cubic BP (110)/spinel Ag₂MoO₄ (110) heterostructure by r2SCAN+rVV10 with HSE06 band edges → valence-band edge of BP above that of Ag₂MoO₄ 1.21 eV, conduction-band edge of BP above that of Ag₂MoO₄ -0.34 eV
I-42d SiO2(100) on R-3 CaMgC2O6(10-14) by r2SCAN+rVV10 with HSE06 band edges → valence-band edge of SiO₂ above that of CaMgC₂O₆ -0.998 eV, conduction-band edge of SiO₂ above that of CaMgC₂O₆ -0.368 eV
cubic YN (100)/orthorhombic inverse perovskite Sr₃SiO (100) heterostructure by r2SCAN+rVV10 with HSE06 band edges → valence-band edge of YN above that of Sr₃SiO -1.38 eV, conduction-band edge of YN above that of Sr₃SiO -1.00 eV
orthorhombic CaZrO₃ (010)/cubic Ge (100) heterostructure by r2SCAN+rVV10 with HSE06 band edges → valence-band edge of CaZrO₃ above that of Ge -3.65 eV, conduction-band edge of CaZrO₃ above that of Ge 1.32 eV
tetragonal InGaAs₂ (001) [zincblende (100)]/chalcopyrite CuAlTe₂ (001) heterostructure, fit 4 by r2SCAN+rVV10 (remark: not checked against measurements) → valence-band edge of InGaAs₂ above that of CuAlTe₂ -0.50 eV, conduction-band edge of InGaAs₂ above that of CuAlTe₂ -1.82 eV
cubic GaAs (111)B/orthorhombic RuGa₂ (001) heterostructure by r2SCAN+rVV10 with HSE06 band edges → valence-band edge of GaAs above that of RuGa₂ -0.789 eV, conduction-band edge of GaAs above that of RuGa₂ -0.0720 eV
P-4m2 HgCdTe2(100) [zincblende (110)] on I-42d ZnSnP2(110) by r2SCAN+rVV10 with HSE06 band edges → valence-band edge of HgCdTe₂ above that of ZnSnP₂ 0.04 eV, conduction-band edge of HgCdTe₂ above that of ZnSnP₂ -1.25 eV
CaFe2O4-type SrY₂O₄ (001)/orthorhombic CdP₂ (010) heterostructure by r2SCAN+rVV10 with HSE06 band edges → valence-band edge of SrY₂O₄ above that of CdP₂ -2.08 eV, conduction-band edge of SrY₂O₄ above that of CdP₂ 1.11 eV
Pnma BaH2(001) on P42/mnm SnO2(110) by r2SCAN+rVV10 with HSE06 band edges → valence-band edge of BaH₂ above that of SnO₂ 1.54 eV, conduction-band edge of BaH₂ above that of SnO₂ 2.57 eV
rhombohedral RhF₃ (0001)/tetragonal CdAs₂ (100) heterostructure by r2SCAN+rVV10 with HSE06 band edges → valence-band edge of RhF₃ above that of CdAs₂ -1.58 eV, conduction-band edge of RhF₃ above that of CdAs₂ 0.714 eV
tetragonal Ba₂PbO₄ (001)/tetragonal GeO₂ (100) heterostructure by r2SCAN+rVV10 with HSE06 band edges → valence-band edge of Ba₂PbO₄ above that of GeO₂ 3.08 eV, conduction-band edge of Ba₂PbO₄ above that of GeO₂ 1.74 eV
rhombohedral BaSiF₆ (112̄0)/rhombohedral RbDyO₂ (0001) heterostructure by r2SCAN+rVV10 with HSE06 band edges (remark: 4f levels left out) → valence-band edge of BaSiF₆ above that of RbDyO₂ -8.15 eV, conduction-band edge of BaSiF₆ above that of RbDyO₂ -2.87 eV
P4mm PbTiO3(100) on P21/c XeF3(010) by r2SCAN+rVV10 with HSE06 band edges → valence-band edge of PbTiO₃ above that of XeF₃ 2.41 eV, conduction-band edge of PbTiO₃ above that of XeF₃ 1.03 eV
orthorhombic Cu₃AsS₄ (010)/cubic GeTe (111) heterostructure by r2SCAN+rVV10 with HSE06 band edges → valence-band edge of Cu₃AsS₄ above that of GeTe -0.52 eV, conduction-band edge of Cu₃AsS₄ above that of GeTe 0.17 eV
Pnma SrY2O4(001) on P-3m1 ThCu2P2(0001) by r2SCAN+rVV10 with HSE06 band edges → valence-band edge of SrY₂O₄ above that of ThCu₂P₂ -2.22 eV, conduction-band edge of SrY₂O₄ above that of ThCu₂P₂ 2.73 eV
cubic BaSe (100)/cubic Li₂AgSb (100) heterostructure by r2SCAN+rVV10 with HSE06 band edges → valence-band edge of BaSe above that of Li₂AgSb -3.00 eV, conduction-band edge of BaSe above that of Li₂AgSb -0.995 eV
hexagonal PrBr₃ (101̄1)/L-Mg₂NF (001) heterostructure by r2SCAN+rVV10 with HSE06 band edges (remark: 4f levels left out) → valence-band edge of PrBr₃ above that of Mg₂NF -1.11 eV, conduction-band edge of PrBr₃ above that of Mg₂NF -0.48 eV
I-42d CdSiAs2(110) on I-42d ZnSnP2(110) by r2SCAN+rVV10 with dielectric-dependent hybrid r2SCAN band edges (remark: not checked against measurements) → valence-band edge of CdSiAs₂ above that of ZnSnP₂ 0.16 eV, conduction-band edge of CdSiAs₂ above that of ZnSnP₂ -0.08 eV
Pnma SrCO3(100) on R-3c Cr2O3(0001) by r2SCAN+rVV10 with HSE06 band edges → valence-band edge of SrCO₃ above that of Cr₂O₃ -1.20 eV, conduction-band edge of SrCO₃ above that of Cr₂O₃ 0.65 eV
cubic CuBr (100)/tetragonal Ga₂AsP (001) [zincblende (100)] heterostructure, fit 4 by r2SCAN+rVV10 (remark: not checked against measurements) → valence-band edge of CuBr above that of Ga₂AsP 0.79 eV, conduction-band edge of CuBr above that of Ga₂AsP 0.27 eV
tetragonal CdSnP₂ (100)/chalcopyrite MgGeAs₂ (001) heterostructure, fit 3 by r2SCAN+rVV10 with dielectric-dependent hybrid r2SCAN band edges (remark: not checked against measurements) → valence-band edge of CdSnP₂ above that of MgGeAs₂ -0.08 eV, conduction-band edge of CdSnP₂ above that of MgGeAs₂ -0.47 eV
cubic PbTe (100)/rhombohedral Ba₂PCl (101̄4) heterostructure by r2SCAN+rVV10 with HSE06 band edges → valence-band edge of PbTe above that of Ba₂PCl 0.78 eV
tetragonal NiSi₃P₄ (102)/cubic HfO₂ (110) heterostructure by r2SCAN+rVV10 with HSE06 band edges → valence-band edge of NiSi₃P₄ above that of HfO₂ 4.17 eV, conduction-band edge of NiSi₃P₄ above that of HfO₂ -0.35 eV
tetragonal SmSF (001)/cubic ZnSe (110) heterostructure by r2SCAN+rVV10 with HSE06 band edges (remark: 4f levels left out) → valence-band edge of SmSF above that of ZnSe -1.20 eV, conduction-band edge of SmSF above that of ZnSe -1.51 eV